DFT results

DFT (r2SCAN) predicts that CoGa₂Se₄ (I4̄2m) (+0.75% biaxial strain in the (001) plane) has a net magnetic moment of 0.0 μB per atom. r2SCAN+U predicts that Cu₆CrO₈ (Fm3̄m) has a net magnetic moment of 0.0 μB per atom. hybrid DFT (HSE06) predicts that FePtO3 (Cmmm) has a net magnetic moment of 0.6 μB per atom. r2SCAN+rVV10 gives defect chalcopyrite HgAl₂Te₄ a net magnetic moment of 0.0 μB per atom. DFT (r2SCAN) predicts that Sr₂P₇I (P2₁3) has a net magnetic moment of 0.0 μB per atom. DFT (PBEsol) predicts that Ni3Co4Ru (P4/mmm) has a net magnetic moment of 0.9 μB per atom. r2SCANh gives KTaS5 (P21/c) a net magnetic moment of 0.0 μB per atom. DFT (PBEsol) gives LaPtGe (I4₁md) a net magnetic moment of 0.0 μB per atom. DFT (r2SCAN) gives Y5Mg24 (I-43m) a net magnetic moment of 0.0 μB per atom. DFT (r2SCAN) predicts that SmSbO4 (P21/c) (remark: 4f moments left out) has a net magnetic moment of 0.0 μB per atom. DFT (r2SCAN) predicts that AcFeN₃ (C2/m) has a net magnetic moment of 0.0 μB per atom. DFT (r2SCAN) predicts that Mg₂Pt₄Si₃ (Cmce) has a net magnetic moment of 0.0 μB per atom. HSEsol predicts that chalcopyrite MgSnAs2 (I-42d) has a net magnetic moment of 0.0 μB per atom. r2SCAN+rVV10 predicts that C₂₆H₃₆MnN₂O₁₄ (P1̄) has a net magnetic moment of 0.1 μB per atom. DFT (r2SCAN) gives FrAm(SeO4)2 (P-1) a net magnetic moment of 0.5 μB per atom. DFT (r2SCAN) gives NaCu₉ (P4/nmm) a net magnetic moment of 0.0 μB per atom. hybrid DFT (HSE06) predicts that CoV (Pm3̄m) (+1% uniaxial strain along [110]) has a net magnetic moment of 1.0 μB per atom. DFT (r2SCAN) predicts that LiV₃O₄ (I4₁32) has a net magnetic moment of 0.0 μB per atom. r2SCAN+U+rVV10 predicts that C₄H₁₄N₂O₁₀S₂V (P1̄) has a net magnetic moment of 0.0 μB per atom. DFT (r2SCAN) predicts that AgMnSe₂ (R3m) has a net magnetic moment of 1.0 μB per atom. DFT (r2SCAN) predicts that MoPt2-type CrNi₂ has a net magnetic moment of 0.0 μB per atom. DFT (r2SCAN) gives PuV4N4 (I4/m) a net magnetic moment of 0.0 μB per atom. DFT (r2SCAN) predicts that Pt₅Ni₇ (Pmmm) has a net magnetic moment of 0.7 μB per atom. DFT (r2SCAN) predicts that LiMnIr₆ (Pmmm) has a net magnetic moment of 0.0 μB per atom.